Simulation summary

PBE gives Ti2B2N (R-3m) a conventional cell volume (hexagonal axes, 30 atoms) of 269.1 Å³.